Computed values

## Hf$_2$TiPd$_3$ (#65)
r2SCAN meta-GGA results
electron occupation of the 5d subshell per hafnium atom: 2.9
occupied Hf 5d band center relative to the Fermi level: -2.84 eV
electron occupation of the 3d subshell per titanium atom: 2.8
occupied Ti 3d band center relative to the Fermi level: -1.37 eV
electron occupation of the 4d subshell per palladium atom: 9.2
occupied Pd 4d band center relative to the Fermi level: -3.92 eV